Computed values

## CaB2S3O13 in P2_1/m, no. 11, electron carriers
r²SCAN + SOC results
Seebeck coefficient S at T = 600 K and doping concentration 1e+18 cm⁻³: -520 μV/K
Seebeck coefficient S at T = 600 K and doping concentration 1e+19 cm⁻³: -323 μV/K
Seebeck coefficient S at T = 600 K and doping concentration 1e+20 cm⁻³: -141 μV/K
Seebeck coefficient S at T = 600 K and doping concentration 1e+21 cm⁻³: -39 μV/K